With r2SCAN + spin-orbit coupling, we obtain for InGa2Sb3 (Cc) (remark: The undoped crystal's own electrons and holes change the coefficient by 10 μV/K or more up to 10¹⁸ per cm³ at 300 K, up to 10¹⁹ at 600 K and up to 10¹⁹ at 900 K, and the second set's often at heavier doping and lower temperature too. Those values, of which some even have their sign reversed, hang on the gap, and on giving electrons and holes the same relaxation time. r2SCAN usually makes a gap too narrow. HSE06 gives these bands a gap of 0.40 eV) a undoped conductivity over relaxation time (300 K) of 0.083 ×10¹⁸ per Ω m s, a undoped conductivity over relaxation time (600 K) of 0.46 ×10¹⁸ per Ω m s and a undoped conductivity over relaxation time (900 K) of 1.2 ×10¹⁸ per Ω m s.

With r2SCAN + spin-orbit coupling, we obtain for BaRh2Ge2 (I4/mmm) (remark: The undoped crystal's own electrons and holes change the coefficient by 10 μV/K or more up to 10²¹ per cm³ at 300 K, up to 10²¹ at 600 K and up to 10²¹ at 900 K, and the second set's often at heavier doping and lower temperature too. Those values, of which some even have their sign reversed, hang on the overlap, and on giving electrons and holes the same relaxation time. HSE06 gives these bands no gap) a undoped conductivity over relaxation time (a, 300 K) of 150 ×10¹⁸ per Ω m s, a undoped conductivity over relaxation time (a, 600 K) of 150 ×10¹⁸ per Ω m s, a undoped conductivity over relaxation time (a, 900 K) of 160 ×10¹⁸ per Ω m s, a undoped conductivity over relaxation time (c, 300 K) of 310 ×10¹⁸ per Ω m s, a undoped conductivity over relaxation time (c, 600 K) of 310 ×10¹⁸ per Ω m s and a undoped conductivity over relaxation time (c, 900 K) of 310 ×10¹⁸ per Ω m s.